crystal & symmetry & system & functional & result \\
\hline
Zr5W & C2/m & on the lattice of Ta5W & PET-MAD-S 1.6 (machine-learned potential) & lowest optical-branch frequency at the BZ center (negative for an imaginary mode) 67.73 cm^-1 \\
GaAsS4 & I-4 & - & r2SCAN meta-GGA & lowest optical-branch frequency at the BZ center (negative for an imaginary mode) 92.26 cm^-1; average electronic part of the relative permittivity 5.397; static refractive index n(0) averaged over directions 2.323; extraordinary minus ordinary refractive index 0.061 \\
Rb2MgZnSTe2 & Cm & - & r2SCAN meta-GGA & lowest optical-branch frequency at the BZ center (negative for an imaginary mode) 53.21 cm^-1; average electronic part of the relative permittivity 4.520; static refractive index n(0) averaged over directions 2.126 \\
TaAu5 & C2/m & at 3 gigapascals & r2SCAN meta-GGA & lowest optical-branch frequency at the BZ center (negative for an imaginary mode) 38.39 cm^-1 \\